Simulation summary

r2SCAN+rVV10 run on BaAgP (P63/mmc), (0001) surface, ending in half a plane of Ba over AgP, from the bulk band edges (remark: The ionisation energy lies outside the usual range, so it may be wrong) finished: surface electron affinity = 1.01 eV
r2SCAN+rVV10 run on amorphous 26.4In₂O₃·50SnO₂·12.5Al₂O₃·11.1HfO₂ (remark: a learned potential made the glass) finished: harmonic heat capacity (500 K) = 0.453 J/(g K), harmonic heat capacity (600 K) = 0.468 J/(g K)